First-principles data

L10 PtZn in P4/mmm / r2SCAN / energy above hull: 40 meV/atom / cohesive energy: 4.17 eV/atom / states at Fermi level: 0.29 per eV per atom / unenhanced Sommerfeld coefficient: 1.36 mJ/(mol K²) / density: 15.28 g/cm³ / formation energy with spin-orbit coupling: -0.556 eV/atom
YZr₇ intermetallic in Fm-3m / r2SCAN / energy above hull: 125 meV/atom / cohesive energy: 5.37 eV/atom / states at Fermi level: 1.49 per eV per atom / unenhanced Sommerfeld coefficient: 28.16 mJ/(mol K²) / density: 6.25 g/cm³
Ta₂RuRh intermetallic in C2/m / r2SCAN / energy above hull: 78 meV/atom / cohesive energy: 7.31 eV/atom / states at Fermi level: 0.55 per eV per atom / unenhanced Sommerfeld coefficient: 5.16 mJ/(mol K²) / density: 14.84 g/cm³ / formation energy with spin-orbit coupling: -0.407 eV/atom
Mn₂Pd₅Ga intermetallic in Pbam / r2SCAN / energy above hull: 0.0 meV/atom / cohesive energy: 4.30 eV/atom / states at Fermi level: 0.23 per eV per atom / unenhanced Sommerfeld coefficient: 4.40 mJ/(mol K²) / density: 10.04 g/cm³
Sc₆Mg₃O (scandium magnesium oxide) in R-3m / r2SCAN / energy above hull: 82 meV/atom / cohesive energy: 3.81 eV/atom / states at Fermi level: 0.85 per eV per atom / unenhanced Sommerfeld coefficient: 20.1 mJ/(mol K²) / density: 2.79 g/cm³
Ag₂ZnGeTe₄ in I-42m / r2SCAN+rVV10 / energy above hull: 30 meV/atom / cohesive energy: 2.91 eV/atom / states at Fermi level: 0.03 per eV per atom / unenhanced Sommerfeld coefficient: 0.56 mJ/(mol K²) / density: 5.97 g/cm³ / formation energy with spin-orbit coupling: -0.148 eV/atom
Sr₃AgSn₂ intermetallic in Pnma / r2SCAN / energy above hull: 37 meV/atom / cohesive energy: 3.09 eV/atom / states at Fermi level: 0.76 per eV per atom / unenhanced Sommerfeld coefficient: 10.74 mJ/(mol K²) / density: 4.89 g/cm³ / formation energy with spin-orbit coupling: -0.632 eV/atom
BaAuSb (barium gold antimonide) in I4₁md / r2SCAN+rVV10 / energy above hull: 47 meV/atom / cohesive energy: 3.96 eV/atom / states at Fermi level: 0.03 per eV per atom / unenhanced Sommerfeld coefficient: 0.24 mJ/(mol K²) / density: 8.22 g/cm³ / formation energy with spin-orbit coupling: -1.017 eV/atom
LaSc2Ga in P4/mmm / r2SCAN / energy above hull: 106 meV/atom / cohesive energy: 4.01 eV/atom / states at Fermi level: 0.67 per eV per atom / unenhanced Sommerfeld coefficient: 6.32 mJ/(mol K²) / density: 5.08 g/cm³
Zr₂FeCo₂ intermetallic in Immm / r2SCAN / energy above hull: 85 meV/atom / cohesive energy: 5.30 eV/atom / states at Fermi level: 0.82 per eV per atom / unenhanced Sommerfeld coefficient: 9.70 mJ/(mol K²) / density: 7.58 g/cm³
CaCdSn₂Se₄ (calcium cadmium tin selenide) in P2/m / r2SCAN+rVV10 / energy above hull: 81 meV/atom / cohesive energy: 3.58 eV/atom / states at Fermi level: 0.007 per eV per atom / unenhanced Sommerfeld coefficient: 0.144 mJ/(mol K²) / density: 5.67 g/cm³ / formation energy with spin-orbit coupling: -0.916 eV/atom
Pr8CoGa3 in P63mc / r2SCAN / energy above hull: 0.0 meV/atom / states at Fermi level: 0.28 per eV per atom / unenhanced Sommerfeld coefficient: 8.0 mJ/(mol K²) / density: 6.78 g/cm³ / net moment without 4f moments: 0.07 μB per formula unit
Ni₂Pt intermetallic in C2/m / r2SCAN / energy above hull: 19 meV/atom / cohesive energy: 5.08 eV/atom / states at Fermi level: 1.01 per eV per atom / unenhanced Sommerfeld coefficient: 7.14 mJ/(mol K²) / density: 13.99 g/cm³ / formation energy with spin-orbit coupling: -0.082 eV/atom
NbNi₆Ga intermetallic in P4/mmm / r2SCAN / energy above hull: 0.0 meV/atom / cohesive energy: 4.95 eV/atom / states at Fermi level: 0.18 per eV per atom / unenhanced Sommerfeld coefficient: 3.36 mJ/(mol K²) / density: 9.27 g/cm³
NbS2 in R-3m / r2SCAN+rVV10 / energy above hull: 72 meV/atom / cohesive energy: 5.46 eV/atom / states at Fermi level: 0.63 per eV per atom / unenhanced Sommerfeld coefficient: 4.44 mJ/(mol K²) / density: 4.08 g/cm³ [measured: NbS2 (2H, P63/mmc): Sommerfeld coefficient = 18 mJ/(mol K²) (approximate value); NbS2 (phase not stated): cohesive energy = 5.68 eV per atom, density = 4.4 g/cm³]
TaMn₃Pt₁₂ intermetallic in P4/mmm / r2SCAN / energy above hull: 11 meV/atom / cohesive energy: 5.96 eV/atom / states at Fermi level: 0.64 per eV per atom / unenhanced Sommerfeld coefficient: 24.2 mJ/(mol K²) / density: 18.42 g/cm³ / formation energy with spin-orbit coupling: -0.572 eV/atom
Ba2Cu2SbO6 in C2/m / r2SCAN / energy above hull: 65 meV/atom / cohesive energy: 4.70 eV/atom / states at Fermi level: 0.38 per eV per atom / unenhanced Sommerfeld coefficient: 9.8 mJ/(mol K²) / density: 6.37 g/cm³ / formation energy with spin-orbit coupling: -1.836 eV/atom
Sr2ZnAl3 in Pmm2 / r2SCAN / energy above hull: 54 meV/atom / cohesive energy: 2.89 eV/atom / states at Fermi level: 0.46 per eV per atom / unenhanced Sommerfeld coefficient: 6.48 mJ/(mol K²) / density: 3.38 g/cm³
LaSc₅Zn₆ intermetallic in Immm / r2SCAN / energy above hull: 52 meV/atom / cohesive energy: 3.08 eV/atom / states at Fermi level: 0.87 per eV per atom / unenhanced Sommerfeld coefficient: 24.7 mJ/(mol K²) / density: 5.29 g/cm³
Sc₃CuGa₃Ge₂ (scandium copper gallium germanide) in P-62m / r2SCAN / energy above hull: 27 meV/atom / cohesive energy: 4.22 eV/atom / states at Fermi level: 0.39 per eV per atom / unenhanced Sommerfeld coefficient: 8.28 mJ/(mol K²) / density: 5.95 g/cm³
LaMnGe₃ (lanthanum manganese germanide) in P6₃/mmc / r2SCAN / energy above hull: 50 meV/atom / cohesive energy: 4.27 eV/atom / states at Fermi level: 0.42 per eV per atom / unenhanced Sommerfeld coefficient: 5.00 mJ/(mol K²) / density: 6.80 g/cm³
Rh6Sn3B2Bi2 in P-62m / r2SCAN / energy above hull: 34 meV/atom / cohesive energy: 4.95 eV/atom / states at Fermi level: 0.40 per eV per atom / unenhanced Sommerfeld coefficient: 12.2 mJ/(mol K²) / density: 10.71 g/cm³ / formation energy with spin-orbit coupling: -0.360 eV/atom
Sr3Pd5Al6 in Pmmn / r2SCAN / energy above hull: 64 meV/atom / cohesive energy: 4.08 eV/atom / states at Fermi level: 0.48 per eV per atom / unenhanced Sommerfeld coefficient: 16.0 mJ/(mol K²) / density: 5.45 g/cm³
CuSnP (copper tin phosphide) in P-6m2 / r2SCAN / energy above hull: 181 meV/atom / cohesive energy: 3.43 eV/atom / states at Fermi level: 0.23 per eV per atom / unenhanced Sommerfeld coefficient: 1.62 mJ/(mol K²) / density: 6.24 g/cm³ / formation energy with spin-orbit coupling: 0.086 eV/atom
NaAuGe in Imm2 / r2SCAN / energy above hull: 0.0 meV/atom / cohesive energy: 3.12 eV/atom / states at Fermi level: 0.26 per eV per atom / unenhanced Sommerfeld coefficient: 1.86 mJ/(mol K²) / density: 8.04 g/cm³ / formation energy with spin-orbit coupling: -0.336 eV/atom
La₄NiSn₈ intermetallic in Pmm2 / r2SCAN / energy above hull: 13 meV/atom / cohesive energy: 4.28 eV/atom / states at Fermi level: 0.37 per eV per atom / unenhanced Sommerfeld coefficient: 11.3 mJ/(mol K²) / density: 7.09 g/cm³ / formation energy with spin-orbit coupling: -0.711 eV/atom
ScTiZn2 in P4/mmm / r2SCAN / energy above hull: 32 meV/atom / cohesive energy: 3.22 eV/atom / states at Fermi level: 0.40 per eV per atom / unenhanced Sommerfeld coefficient: 3.80 mJ/(mol K²) / density: 5.48 g/cm³
Cs₃CrSe₄ (cesium chromium selenide) in Aem2 / r2SCAN+rVV10 / energy above hull: 96 meV/atom / cohesive energy: 3.15 eV/atom / states at Fermi level: 0.61 per eV per atom / unenhanced Sommerfeld coefficient: 11.60 mJ/(mol K²) / density: 4.25 g/cm³
NiRuAs (nickel ruthenium arsenide) in F-43m / r2SCAN / energy above hull: 59 meV/atom / cohesive energy: 4.79 eV/atom / states at Fermi level: 0.47 per eV per atom / unenhanced Sommerfeld coefficient: 3.33 mJ/(mol K²) / density: 9.11 g/cm³
Mg₈Rh₂Pd intermetallic in C2/m / r2SCAN / energy above hull: 24 meV/atom / cohesive energy: 2.98 eV/atom / states at Fermi level: 0.32 per eV per atom / unenhanced Sommerfeld coefficient: 8.4 mJ/(mol K²) / density: 4.35 g/cm³
Sc6C2SeS3 in C2/m / r2SCAN / energy above hull: 25 meV/atom / cohesive energy: 5.93 eV/atom / states at Fermi level: 0.33 per eV per atom / unenhanced Sommerfeld coefficient: 9.2 mJ/(mol K²) / density: 3.92 g/cm³
CsMnZrS₃ (cesium manganese zirconium sulfide) in Cmcm / r2SCAN+rVV10 / energy above hull: 16 meV/atom / cohesive energy: 4.84 eV/atom / states at Fermi level: 0.22 per eV per atom / unenhanced Sommerfeld coefficient: 3.12 mJ/(mol K²) / density: 4.23 g/cm³